- CuBiOS [#129], gap: HSE06, wavelength: 234, period: 100, width: 30, height: 150: r²SCAN+rVV10 with the gap of HSE06, with independent particles Re(ñ) of the film at 234 nm 2.68, extinction coefficient k of the film at 234 nm 1.31